First-principles data

Compound  Space group  Case  measured  Method  Remark  Result
Ti3Fe4Si  Im-3m  -  -  r2SCAN  -  volumetric mass density 6.86 g/cc; formation energy with respect to competing phases 94 meV per atom; cohesive energy 5.00 eV/atom; total DOS at the Fermi energy 0.08 per eV per atom
La2Co2Te  P63/mmc  -  -  r2SCAN  -  mean Bader atomic volume of lanthanum 23.5 Å3; mean Bader atomic volume of cobalt 20.4 Å3; mean Bader atomic volume of tellurium 40.7 Å3
VRu2Rh  P4/mmm  -  -  r2SCAN  -  interband ε_2 at 0.5 eV 99; interband ε_2 at 0.75 eV 69; interband ε_2 at 1 eV 64; interband ε_2 at 1.25 eV 58; interband ε_2 at 1.5 eV 49; interband ε_2 at 2 eV 52
non-crystalline Al3NO3  -  Ni_Al center  -  HSE06  this method failed its lab check in oxides; a learned potential made the glass; the carrier often lies away from the defect  σ[ε(+1/0)] over sites, level referenced to the VBM 0.51 eV
tetragonal triuranium silicide  -  -  formation enthalpy = -22 kcal/mol (298 K)  LDA  -  formation energy -0.21 eV/atom
NpH3CPO5  P-1  237Np Mössbauer spectrum  -  r²SCAN+rVV10  -  neptunium isomer shift referenced to NpAl2 -45 mm/s
Er2CuGe6  Amm2  (011) facet  -  r2SCAN  -  surface energy γ 0.88 J/m2
SrCu2Ge2  I4/mmm  -  -  r2SCAN  -  ⟨ε_2^inter⟩ (800–2500 nm) 11
ScIr2Ga7  I4/mmm  -  -  r2SCAN  -  elastic constant C11 178 GPa; elastic constant C12 50.8 GPa; elastic constant C13 95.3 GPa; elastic constant C33 170 GPa; elastic constant C44 50.2 GPa; elastic constant C66 35.0 GPa
Eu4MgTi3O12  P-1  -  -  r2SCAN  -  formation energy -3.40 eV/atom
In4SiO8  C2/m  at 12 GPa  -  r2SCAN  -  calculated minimum direct band gap 2.187 eV
In3Al2P2As3  R3m  +1% (0001) biaxial strain  -  r2SCAN  without LO-TO splitting  highest-frequency Γ mode without LO–TO splitting 432 cm⁻¹
LuGeSe3  P-31m  -  -  r²SCAN+rVV10  -  mean atomic volume 26.4 Å³ per atom
C9H9BrCuN5  P-1  -  -  r²SCAN+rVV10  -  elastic constant C11 28.9 GPa; elastic constant C12 10.6 GPa; elastic constant C13 14.1 GPa; elastic constant C22 31.5 GPa; elastic constant C23 35.6 GPa; elastic constant C33 66.8 GPa
Ga5PSb4  I-4  at 3 GPa  -  PET-OMAD-S (machine-learned potential)  -  K_0 67 GPa
ScC3Bi4  R-3m  -  -  r²SCAN+rVV10  -  mean atomic volume 22.5 Å³ per atom
NiTeSe2  R-3m  -  -  r2SCAN  -  principal component of the electric field gradient at the nickel site 0.98 ×10²¹ V/m²; (V_xx − V_yy)/V_zz at the Ni site 0.00; absolute value of the nuclear quadrupole coupling constant of nickel 3.84 MHz; position of the highest-frequency peak in the nickel NQR spectrum 1.92 MHz; principal component of the electric field gradient at the tellurium site 45.0 ×10²¹ V/m²; (V_xx − V_yy)/V_zz at the Te site 0.00
EuMgCd  P-62m  151Eu Mössbauer spectrum  -  r2SCAN  -  europium isomer shift referenced to EuF3 -8.3 mm/s; signed quadrupole coupling constant (QCC) of Eu 3.74 mm/s; principal component of the electric field gradient at the europium site 2.98 ×10²¹ V/m²; (V_xx − V_yy)/V_zz at the Eu site 0.59
Sr3GaSb3  Cmce  -  -  r²SCAN+rVV10  -  n(Ga 4s) per atom summed over filled states 1.2; occupied Ga 4s band center relative to the valence band maximum -7.15 eV; n(Ga 4p) per atom summed over filled states 2.2; n(Sb 5s) per atom summed over filled states 1.7; occupied Sb 5s band center relative to the valence band maximum -8.63 eV; n(Sb 5p) per atom summed over filled states 4.4
Ca10(PO4)6Se  P-3  p-type carriers  -  r²SCAN + spin-orbit coupling  The holes are so heavy that they may hop rather than move in bands, which the calculation assumes  maximum S²σ/τ at 300 K 1.6 ×10¹⁰ W/(m K² s); maximum S²σ/τ at 600 K 1.1 ×10¹⁰ W/(m K² s); maximum S²σ/τ at 900 K 0.89 ×10¹⁰ W/(m K² s)
NaTl2MoF6  Fm-3m  -  -  r²SCAN+U shifted to the HSE06 gap  -  n(0) 1.80; high-frequency dielectric constant 3.23; n at 589 nm 1.84; Abbe number 28; optical absorption edge at 1 μm⁻¹ (direct transitions only) 4.83 eV; calculated blueshift of the absorption onset from the bandgap 1.87 eV
Rh2Cu7  P-31m  -  -  HSE06  -  formation energy -0.02 eV/atom
Hf3O3N2  Cmcm  Er_Hf center, 4c site (0, 0.19, 0.25)  -  r²SCAN with HSE06 band edges  further charges may be stable  unpaired electron count excluding 4f shells at charge 0 1; unpaired electron count excluding 4f shells at charge -1 0.00
Ca4MnO5  I4/m  -  -  r²SCAN+U  -  298 K rms displacement ⟨u_c²⟩^(1/2) of calcium atoms 0.070 angstrom; rms vibrational amplitude of calcium in a direction perpendicular to c at 298 K 0.070 angstrom; 298 K rms displacement ⟨u_c²⟩^(1/2) of manganese atoms 0.124 angstrom; rms vibrational amplitude of manganese in a direction perpendicular to c at 298 K 0.084 angstrom; 298 K rms displacement ⟨u_c²⟩^(1/2) of oxygen atoms 0.094 angstrom; rms vibrational amplitude of oxygen in a direction perpendicular to c at 298 K 0.079 angstrom
dysprosia  Ia-3  Ga_Dy center, Wyckoff position 8a (0, 0, 0)  -  r²SCAN with HSE06 band edges  -  ZPL for capture of a valence-band hole (initial charge state -2) 4.11 eV; lattice reorganization energy λ (h⁺ capture, initial q = -2) 1.33 eV; average phonon energy for hole capture in charge state -2 41 meV; lower bound on the electron–phonon coupling strength (Huang–Rhys S) for hole capture at defect charge -2 32.2; PL band maximum ħω_max for radiative capture of a VBM hole in charge state -2 2.78 eV
Cd5ZnSeS3Te2  Cm  (010) biaxial strain, ε_∥ = -3%, ε_⊥ = 0  -  Stillinger-Weber (force field)  -  minimum optical phonon frequency ω_min at the Γ point (imaginary modes negative) 71.73 cm⁻¹
Sr2In7Ge  P-4m2  -  -  r2SCAN  -  CIELAB lightness L* 80; CIELAB a* 2; b* coordinate in CIELAB colour space -8; CIE 1976 a,b chroma 8
Ba8Pd2PtAu  P2/m  -  -  r2SCAN  -  N(E_F) including spin-orbit coupling 0.46 per eV per atom
SmSF(001) on Si(100)  -  -  -  r²SCAN+rVV10 with HSE06 band edges  4f levels left out  VBM of SmSF relative to Si -1.89 eV; CBM of SmSF relative to Si -0.969 eV
HgIn2Bi  Fm-3m  -  -  r²SCAN+rVV10  -  wavelength at the reflectance minimum 720 nm; dip reflectance 53 %
rutile iridium oxide  -  (101) facet, 10.3 Å thick film  -  HSE06  -  mean density of states in a window of roughly ±0.2 eV centred on E_F 0.352 states/eV per atom
rock-salt dysprosium antimonide  -  -  -  r²SCAN+rVV10  -  free-carrier plasma energy without interband screening 2.44 eV; energy of the lowest plasmon mode 15.35 eV; solar-weighted absorptance of an optically thick sample 60 %; fraction of daylight transmitted by a 10-nm-thick film 36 %; ⟨ε_2^inter⟩ (800–2500 nm) 9.5